## C11H7ClO3 (P-1)
r2SCAN+rVV10 shifted to the HSE06 gap results
RI at 589 nm (vibration direction 31° from a): 1.52
refractive index at 589 nm in a direction 36° from the b axis: 1.98
refractive index at 30° from [001] at a wavelength of 589 nm: 2.09

## monoclinic C4H7Cl3O (#14)
r2SCAN+rVV10 shifted to the HSE06 gap results
refractive index along the b axis at 589 nm: 1.53
index of refraction at 589 nm approximately perpendicular to the bc-plane: 1.64
refractive index at 6° from [001] at a wavelength of 589 nm: 1.70

## monoclinic AgCl8KPu2 (#10)
r2SCAN+rVV10 shifted to the HSE06 gap results
RI at 589 nm (vibration direction 40° from a): 1.70
refractive index along the b axis at 589 nm: 1.77
refractive index at 43° from [001] at a wavelength of 589 nm: 1.80

## monoclinic KMoRbS4 (#11)
r2SCAN+rVV10 shifted to the HSE06 gap results
refractive index at 37° from [001] at a wavelength of 589 nm: 2.55
RI at 589 nm (vibration direction 16° from a): 2.68
refractive index along the b axis at 589 nm: 2.73

## rhombohedral AlF6La (#166)
r2SCAN shifted to the HSE06 gap results
index of refraction at 589 nm for light polarized perpendicular to the c-axis: 1.51
c-axis refractive index at 589 nm: 1.52

## tetragonal AgF6Rb2Zn (#139)
r2SCAN shifted to the HSE06 gap results
index of refraction at 589 nm for light polarized perpendicular to the c-axis: 2.22
c-axis refractive index at 589 nm: 1.82

## triclinic C14H18ClNO2 (#2)
r2SCAN+rVV10 shifted to the HSE06 gap results
refractive index at 589 nm in a direction 41° from the b axis: 1.58
RI at 589 nm (vibration direction 40° from a): 1.71
refractive index at 17° from [001] at a wavelength of 589 nm: 1.79

## monoclinic Br4F2Rb2Th (#12)
r2SCAN+rVV10 shifted to the HSE06 gap results
refractive index at 49° from [001] at a wavelength of 589 nm: 1.67
RI at 589 nm (vibration direction 38° from a): 1.77
refractive index along the b axis at 589 nm: 1.80

## orthorhombic CaNaO4V (#63)
r2SCAN shifted to the HSE06 gap results
na(589 nm): 1.84
refractive index along the b axis at 589 nm: 1.91
c-axis refractive index at 589 nm: 1.90

## In2Te2S (Imm2)
r2SCAN+rVV10 shifted to the HSE06 gap results
na(589 nm): 3.28
refractive index along the b axis at 589 nm: 3.38
c-axis refractive index at 589 nm: 3.24

## trigonal AsBaCd2P (#156)
r2SCAN+rVV10 shifted to the HSE06 gap results
index of refraction at 589 nm for light polarized perpendicular to the c-axis: 3.92
c-axis refractive index at 589 nm: 3.85

## Li2CeBr6 (P-31m)
r2SCAN+rVV10 shifted to the HSE06 gap results
index of refraction at 589 nm for light polarized perpendicular to the c-axis: 2.16
c-axis refractive index at 589 nm: 2.06

## tetragonal AsHgKO4 (#82)
r2SCAN shifted to the HSE06 gap results
index of refraction at 589 nm for light polarized perpendicular to the c-axis: 1.77
c-axis refractive index at 589 nm: 1.72

## triclinic C6H14N4O6Zn (#2)
r2SCAN+rVV10 shifted to the HSE06 gap results
refractive index at 46° from [001] at a wavelength of 589 nm: 1.54
RI at 589 nm (vibration direction 34° from a): 1.58
refractive index at 589 nm in a direction 43° from the b axis: 1.69

## zircon-type lutetium(III) phosphate
r2SCAN shifted to the HSE06 gap results
index of refraction at 589 nm for light polarized perpendicular to the c-axis: 1.75
c-axis refractive index at 589 nm: 1.82
experimental value: refractive index = 1.675 (at 589 nm, in the basal plane), refractive index = 1.855 (at 589 nm, along c)

## rhombohedral O12P3SnTa (#161)
r2SCAN shifted to the HSE06 gap results
index of refraction at 589 nm for light polarized perpendicular to the c-axis: 1.68
c-axis refractive index at 589 nm: 1.67

## beta-B4Dy2O9
r2SCAN shifted to the HSE06 gap results
refractive index at 589 nm in a direction 49° from the b axis: 1.79
RI at 589 nm (vibration direction 23° from a): 1.82
refractive index at 19° from [001] at a wavelength of 589 nm: 1.83

## monoclinic Gd4N2Se3 (#12)
r2SCAN shifted to the HSE06 gap results
refractive index at 65° from [001] at a wavelength of 589 nm: 2.65
RI at 589 nm (vibration direction 25° from a): 2.75
refractive index along the b axis at 589 nm: 2.75

## Sb2TeSe2 (R-3m)
r2SCAN+rVV10 shifted to the HSE06 gap results
index of refraction at 589 nm for light polarized perpendicular to the c-axis: 5.46
c-axis refractive index at 589 nm: 7.05

## monoclinic InSbSe (#8)
r2SCAN+rVV10 shifted to the HSE06 gap results
refractive index at 42° from [001] at a wavelength of 589 nm: 3.89
RI at 589 nm (vibration direction 17° from a): 4.48
refractive index along the b axis at 589 nm: 4.41

## orthorhombic KMnNaO2 (#66)
r2SCAN+U shifted to the HSE06 gap results
na(589 nm): 1.84
refractive index along the b axis at 589 nm: 1.82
c-axis refractive index at 589 nm: 1.85

## Sr2Mn2OSe2F2 (I4/mmm)
r2SCAN shifted to the HSE06 gap results
index of refraction at 589 nm for light polarized perpendicular to the c-axis: 2.25
c-axis refractive index at 589 nm: 2.13

## C11H10AuCl4N (P-1)
r2SCAN+rVV10 shifted to the HSE06 gap results
refractive index at 33° from [001] at a wavelength of 589 nm: 1.64
refractive index at 589 nm in a direction 42° from the b axis: 2.21
RI at 589 nm (vibration direction 43° from a): 2.34

## orthorhombic B2Li4MnO6 (#58)
r2SCAN+U shifted to the HSE06 gap results
na(589 nm): 1.69
refractive index along the b axis at 589 nm: 1.67
c-axis refractive index at 589 nm: 1.62

## CaFeSi4O10 (P4/ncc)
r2SCAN+U shifted to the HSE06 gap results
index of refraction at 589 nm for light polarized perpendicular to the c-axis: 1.63
c-axis refractive index at 589 nm: 1.64

## CsK2Ag3Bi2 (R-3m)
r2SCAN shifted to the HSE06 gap + SOC results
index of refraction at 589 nm for light polarized perpendicular to the c-axis: 4.13
c-axis refractive index at 589 nm: 4.47

## KCoMnCl6 (P1)
r2SCAN+U+rVV10 shifted to the HSE06 gap results
refractive index at 41° from [001] at a wavelength of 589 nm: 1.75
refractive index at 49° from [001] at a wavelength of 589 nm: 2.05
refractive index at 589 nm in a direction 28° from the b axis: 2.56

## triclinic C12H10ClNO2Ru (#2)
r2SCAN+rVV10 shifted to the HSE06 gap results
refractive index along a* (λ = 589 nm): 1.80
refractive index at 589 nm in a direction 45° from the b axis: 1.95
refractive index at 30° from [001] at a wavelength of 589 nm: 2.10

## C18H34N4NiO14 (P-1)
r2SCAN+rVV10 shifted to the HSE06 gap results
RI at 589 nm (vibration direction 17° from a): 1.49
refractive index at 15° from [001] at a wavelength of 589 nm: 1.69
refractive index at 589 nm in a direction 12° from the b axis: 1.80

## Cs2Pb2NpS6 (C2/m)
r2SCAN+rVV10 shifted to the HSE06 gap results
n (λ = 589 nm, E nearly ⊥ ab): 2.73
refractive index at 589 nm in a direction 28° from the b axis: 3.38
RI at 589 nm (vibration direction 27° from a): 3.50

## monoclinic Cl5CsLiU (#15)
r2SCAN+U shifted to the HSE06 gap results
RI at 589 nm (vibration direction 3° from a): 1.68
refractive index along the b axis at 589 nm: 1.69
n (λ = 589 nm, E nearly ⊥ ab): 1.70

## monoclinic Cl8Pu2V (#12)
r2SCAN+U+rVV10 shifted to the HSE06 gap results
refractive index at 33° from [001] at a wavelength of 589 nm: 1.90
RI at 589 nm (vibration direction 38° from a): 2.05
refractive index along the b axis at 589 nm: 2.13